Simulation summary

Crystal  Symmetry  Case  Functional  Remark  Result
Mg₃Be₂(CN₂)₅(111) slab  C2/m  -  DFT (r2SCAN)  perhaps lowered by a distortion  E_surf 0.43 J/m2
WFePt₂(110) slab  P4/mmm  7.7 Å thick film  r2SCAN+rVV10  -  magnetization M 0.85 Bohr magnetons per atom
Sr₈CuGa₂  C2/m  -  DFT (r2SCAN)  -  Sr–Ga nearest-neighbor distance 3.23 angstrom; Sr–Cu nearest-neighbor distance 3.36 angstrom
TbAuSn  P6₃mc  -  hybrid DFT (HSE06)  -  relaxation-time-normalized electrical conductivity of the undoped crystal parallel to the a axis at 300 K 71 ×10¹⁸ per Ω m s; relaxation-time-normalized electrical conductivity of the undoped crystal parallel to the a axis at 600 K 73 ×10¹⁸ per Ω m s; relaxation-time-normalized electrical conductivity of the undoped crystal parallel to the a axis at 900 K 76 ×10¹⁸ per Ω m s; undoped electrical conductivity over relaxation time along the c axis at 300 K 24 ×10¹⁸ per Ω m s; undoped electrical conductivity over relaxation time along the c axis at 600 K 26 ×10¹⁸ per Ω m s; undoped electrical conductivity over relaxation time along the c axis at 900 K 28 ×10¹⁸ per Ω m s